Computed values

SevenNet-0 (machine-learned potential) run on V3PtS7Te [R3m] finished: ΔHf = -0.70 eV atom⁻¹